When CsAgHfSe2S (P21/m) is calculated with r²SCAN+rVV10, harmonic, the lowest optical phonon at Γ (negative if imaginary) by r2SCAN is 43 cm⁻¹, the highest phonon at Γ without the LO shift by r2SCAN is 298 cm⁻¹, the lowest phonon among the waves that double the cell (negative if imaginary) by r2SCAN is 23 cm⁻¹, the most imaginary phonon (negative, or 0 if there is none) by r2SCAN is 0 cm⁻¹, the top of the phonon spectrum by r2SCAN is 317 cm⁻¹ and the mean phonon frequency by r2SCAN is 134 cm⁻¹. We ran r²SCAN, harmonic on SrIn2O4 (strontium indate) (#14) (element: O) and found that its lowest optical phonon at Γ (negative if imaginary) by r2SCAN is 49 cm⁻¹, its highest phonon at Γ without the LO shift by r2SCAN is 649 cm⁻¹, its lowest phonon among the waves that double the cell (negative if imaginary) by r2SCAN is 29 cm⁻¹, its most imaginary phonon (negative, or 0 if there is none) by r2SCAN is 0 cm⁻¹, its top of the phonon spectrum by r2SCAN is 662 cm⁻¹ and its mean phonon frequency by r2SCAN is 291 cm⁻¹. When Sr3BN3 (P4/mmm) is calculated with r²SCAN, harmonic, the lowest optical phonon at Γ (negative if imaginary) by r2SCAN is 71 cm⁻¹, the highest phonon at Γ without the LO shift by r2SCAN is 1697 cm⁻¹, the lowest phonon among the waves that double the cell (negative if imaginary) by r2SCAN is 13 cm⁻¹, the most imaginary phonon (negative, or 0 if there is none) by r2SCAN is 0 cm⁻¹, the top of the phonon spectrum by r2SCAN is 1740 cm⁻¹ and the mean phonon frequency by r2SCAN is 347 cm⁻¹. We ran r²SCAN, harmonic on K3NaLa4O8 (#25) and found that its lowest optical phonon at Γ (negative if imaginary) by r2SCAN is 31 cm⁻¹, its highest phonon at Γ without the LO shift by r2SCAN is 471 cm⁻¹, its lowest phonon among the waves that double the cell (negative if imaginary) by r2SCAN is 15 cm⁻¹, its most imaginary phonon (negative, or 0 if there is none) by r2SCAN is 0 cm⁻¹, its top of the phonon spectrum by r2SCAN is 495 cm⁻¹ and its mean phonon frequency by r2SCAN is 215 cm⁻¹. When Nb2SnB3 (#65) is calculated with r²SCAN, harmonic, the lowest optical phonon at Γ (negative if imaginary) by r2SCAN is 55 cm⁻¹, the highest phonon at Γ without the LO shift by r2SCAN is 814 cm⁻¹, the lowest phonon among the waves that double the cell (negative if imaginary) by r2SCAN is 20 cm⁻¹, the most imaginary phonon (negative, or 0 if there is none) by r2SCAN is 0 cm⁻¹, the top of the phonon spectrum by r2SCAN is 815 cm⁻¹ and the mean phonon frequency by r2SCAN is 390 cm⁻¹.